Computed values

| Compound | Space group | Theory | Result |
|---|---|---|---|
| scandium cobalt boride ScCo4B4 | P42/nmc, #137 | DFT (r2SCAN) | cell volume 164.7 Å³; number of formula units Z 2 |
| BaSiCl6 | Fm-3m, #225 | DFT (r2SCAN) | volume of the conventional unit cell (Z = 4) 1161 Å³ |
| thorium copper germanide ThCu2Ge2 | I4/mmm, #139 | PET-MAD-S 1.6 (machine-learned potential) | volume of the unit cell 174.1 Å³; number of atoms in the cell 10; volume per atom 17.41 Å³ |
| hafnium tin sulfide Hf4SnS10 | C2/m, #12 | r2SCAN+D3(BJ) | unit-cell volume (Z = 2) 673.3 Å³; volume per atom 22.44 Å³ |
| PtCu5 intermetallic | P2/m, #10 | r2SCAN+rVV10 | unit cell volume 72.03 Å³; number of atoms in the cell 6 |
| Ca2NCl | R-3m | hybrid DFT (HSE06) | volume of the conventional unit cell (hexagonal axes) 228.6 Å³; number of formula units Z 3; volume per atom 19.05 Å³ |
| Sc5VRu6 intermetallic | Cmmm, #65 | DFT (r2SCAN) | volume of the conventional unit cell (Z = 2) 377.3 Å³ |
| HgZn3Cd6Se2Te8 | Pm, #6 | Stillinger-Weber (force field) | volume of the conventional unit cell 617.7 Å³; number of atoms in the cell 20; volume per atom 30.89 Å³ |